DFT results

r²SCAN+rVV10 gives 1T-HfTe2 (P-3m1) (remark: only rough, in a semimetal) a median-to-maximum ratio of the plasma frequencies along the three principal axes of 1. r²SCAN gives trigonal SmAl2C2 (No. 164) a median-to-maximum ratio of the plasma frequencies along the three principal axes of 1, a total solar absorptance of a smooth, flat surface of 52 %, a T_vis (daylight, 200 nm thick film) of 1 %, a localised surface plasmon Q factor (−ε1/ε2) for 555 nm light of 0.00, a reflectance R at λ = 555 nm of 24 % and a difference in %R between polarizations (λ = 555 nm) of 26 points. r²SCAN gives monoclinic WAl4 (No. 8) a median-to-maximum ratio of the plasma frequencies along the three principal axes of 0.69, a total solar absorptance of a smooth, flat surface of 49 %, a T_vis (daylight, 200 nm thick film) of 0.00 %, a localised surface plasmon Q factor (−ε1/ε2) for 555 nm light of 0.00, a reflectance R at λ = 555 nm of 51 % and a difference in %R between polarizations (λ = 555 nm) of 7 points. r²SCAN gives rhombohedral Ho2PtBr2 (No. 166) (remark: only rough, in a semimetal) a median-to-maximum ratio of the plasma frequencies along the three principal axes of 1.